DFT results

Crystal & Space group & Theory & Result \\
\hline
Sr₅In₂P₆ & Pbam, No. 55 & r²SCAN+rVV10 & elastic stiffness C11 113 GPa; elastic stiffness C12 20.9 GPa; elastic stiffness C13 25.3 GPa; elastic stiffness C22 98.4 GPa; elastic stiffness C23 33.2 GPa; elastic stiffness C33 110 GPa \\
NaGa(NH₂)₄ & P2₁/c, No. 14 & r²SCAN+rVV10 & average electron effective mass 0.44 m0 \\